DFT results

Crystal, Space group, Case, Theory, Remark, Result
Co2VGa, Fm-3m, "double counting: fixed, kelvin: 600", "PBEsol+DMFT at 600 K with a fixed double counting, paramagnetic", -, "paramagnet's gap by DMFT 0.0 eV; mass enhancement by DMFT 2.00; electronic heat capacity coefficient γ by DMFT, per formula unit 38.2 mJ/(mol K²); lasting local moment by DMFT 0.60 μB; instantaneous local moment by DMFT 1.83 μB"
Ag4Ni3Sb2O10, C2/m, -, r2SCAN+U, -, bulk over shear modulus 3.79; longitudinal sound speed 5.02 km/s; transverse sound speed 2.22 km/s; mean sound speed 2.50 km/s; Debye temperature 314 K; minimum lattice thermal conductivity 0.93 W/(m K)
Ce(HCO2)3, R3m, -, r2SCAN+U, -, mean phonon frequency (Ce) 134 cm-1; mean phonon frequency (H) 1655 cm-1; mean phonon frequency (C) 908 cm-1; mean phonon frequency (O) 472 cm-1
Sc4Mg3, I4/mmm, -, r2SCAN, -, elastic constant (C11) 103 GPa; elastic constant (C12) 7.1 GPa; elastic constant (C13) 40.6 GPa; elastic constant (C33) 65.8 GPa; elastic constant (C44) 57.1 GPa; elastic constant (C66) 18.5 GPa
(100)-oriented melilite-type Ba2CoGe2O7 surface, -, half a plane of CoO termination above O, r2SCAN+U, -, outer atoms move out from slab middle (Co) -0.76 Å; outer atoms move out from slab middle (O) -0.59 Å
BaMgCuAs2, I-4m2, -, r2SCAN, -, states at the Fermi level 0.47 per eV per atom
ZnZr4N2S, P-6m2, -, r2SCAN, -, elastic constant (C11) 272 GPa; elastic constant (C12) 113 GPa; elastic constant (C13) 95.9 GPa; elastic constant (C33) 253 GPa; elastic constant (C44) 108 GPa
Na2MnGe2Se6, I4/mcm, -, r2SCAN+rVV10, -, mean Bader charge (Na) 0.87 e; mean Bader charge (Mn) 1.13 e; mean Bader charge (Ge) 1.01 e; mean Bader charge (Se) -0.81 e
Mg3HgTeSe3, Ima2, -, r2SCAN, -, hole mass (harmonic mean over directions) 0.511 m_e; energy relative to the R3m order 3.310 meV/atom
Ca2MgRhO6, C2/m, -, r2SCAN, has imaginary modes; without LO-TO splitting, highest zone-center phonon 735 cm-1
Y4ScAl5, P4/mmm, -, r2SCAN, -, colour CIELAB (L*) 82; colour CIELAB (a*) 0.00; colour CIELAB (b*) 3; colour CIELAB (C*) 3
Ag3TeS3Br, R3m, -, r2SCAN+rVV10, -, formation energy -0.17 eV/atom
Zr2MnNi3, P6_3/mmc, -, r2SCAN, -, largest spin moment within a sphere 3.23 μB; best other order less best altermagnet -77 meV per magnetic atom
BaCo3(CO3)4, R3, -, r2SCAN+U, -, mean Bader basin volume (Ba) 21.6 Å³; mean Bader basin volume (Co) 9.5 Å³; mean Bader basin volume (C) 3.1 Å³; mean Bader basin volume (O) 13.2 Å³
SrMg3Ag9, C2/m, -, r2SCAN, -, states at the Fermi level per eV per atom of its element (Sr 4d) 0.57; states at the Fermi level per eV per atom of its element (Ag 4d) 0.034
orthorhombic TbCoO3, -, at a temperature of 300 K, r2SCAN+U, -, frequency below which heat is carried in 100 nm grains (50%) 85 cm-1; frequency below which heat is carried in 100 nm grains (90%) 298 cm-1